First-principles data

W₄GeC₃ (P4̄3m); PBEsol; conventional cell volume 120.2 Å³; number of formula units Z 1
Cr₂WMoN₄ (P3m1); PET-OMat-S (machine-learned potential); conventional cell volume 148.7 Å³; number of formula units Z 2
Sc₂AgGa₂ (P4/mbm); r2SCAN; conventional cell volume 188.5 Å³; number of formula units Z 2; volume per atom 18.85 Å³
La₅RuSe₄ (I4/m); PET-OMAD-S (machine-learned potential); conventional cell volume (20 atoms) 544.1 Å³
Ba₂TiSnO₆ (Fm3̄m); mBEEF; conventional cell volume 539.9 Å³; number of formula units Z 4
InAl₂P₂N (P3m1); r2SCAN; conventional cell volume 111.9 Å³; number of atoms in the cell 6
LaPt₂Sn₂ (P4/nmm); PET-OMAD-S (machine-learned potential); conventional cell volume (Z = 2) 222.7 Å³
TaNbO4 (P-3m1); PBE+D3(BJ); conventional cell volume 150.7 Å³; number of atoms in the cell 12
Ti2C (P-3m1); r2SCAN; conventional cell volume 39.92 Å³; number of formula units Z 1
cubic boron arsenide (F4̄3m); PBEsol; conventional cell volume 108.8 Å³; number of formula units Z 4
Sr₂Au₂Zn₃ (C2/m); r2SCAN; conventional cell volume (14 atoms) 320.5 Å³; volume per atom 22.89 Å³
BeH2 (I-42d); PBEsol; conventional cell volume 90.71 Å³; number of atoms in the cell 12; volume per atom 7.559 Å³
Ba₂SnPbRh₂Ge₄ (Amm2); BEEF-vdW; conventional cell volume (Z = 2) 488.0 Å³; volume per atom 24.40 Å³
FrRb₂GeF₇ (P4/mbm); r2SCAN; conventional cell volume (22 atoms) 402.4 Å³
zinc selenide; r2SCAN+D3(BJ)+SOC; conventional cell volume 178.9 Å³; number of atoms in the cell 8; volume per atom 22.36 Å³
spinel cadmium indate; revPBE+D3; conventional cell volume (Z = 8) 795.2 Å³; volume per atom 14.20 Å³
CrPd₂O₆ (C2/m); r2SCAN+rVV10; conventional cell volume 200.5 Å³; number of atoms in the cell 18; volume per atom 11.14 Å³
Li₂SnS₃ (Imm2); PBEsol; conventional cell volume (Z = 2) 260.0 Å³
K₂LiTlF₆ (I4/m); r2SCAN; conventional cell volume 290.0 Å³; number of formula units Z 2; volume per atom 14.50 Å³
MgHfS3 (R-3); r2SCAN; conventional cell volume (hexagonal axes, Z = 6) 624.6 Å³
Mg₂AgZn₂Hg (C2/m); r2SCAN; conventional cell volume 218.4 Å³; number of formula units Z 2
Ba₂ScVO₆ (R3̄m); r2SCAN+rVV10; conventional cell volume (hexagonal axes, Z = 6) 819.0 Å³; volume per atom 13.65 Å³
Mg₃SSeTe (P3m1); PET-OMat-S+D3(BJ) (machine-learned potential); conventional cell volume (Z = 2) 320.9 Å³; volume per atom 26.74 Å³
PbMgO₃ (R3̄); r2SCAN; conventional cell volume (hexagonal axes) 365.7 Å³; number of atoms in the cell 30
Ca₄Ga₆O₁₂S (I4̄3m); r2SCAN; conventional cell volume (Z = 2) 793.6 Å³
Y₅AlTe₄ (I4/m); r2SCAN; conventional cell volume (Z = 2) 584.6 Å³
AlZr₃Si₂Se₃ (P4̄m2); r2SCAN; conventional cell volume 341.3 Å³; number of formula units Z 2; volume per atom 18.96 Å³
KTaSe2 (P63/mmc); r2SCAN+rVV10; conventional cell volume (8 atoms) 178.2 Å³
chromium phosphide (Fm3̄m); PBE; conventional cell volume 117.1 Å³; number of formula units Z 4; volume per atom 14.64 Å³
Zr₂PdSi₂ (P4/mbm); PBEsol; conventional cell volume (10 atoms) 165.9 Å³
PdSiTe (F4̄3m); r2SCAN; conventional cell volume 255.2 Å³; number of atoms in the cell 12; volume per atom 21.26 Å³
CdPb₄SSe₄ (I4/m); r2SCAN; conventional cell volume (20 atoms) 554.4 Å³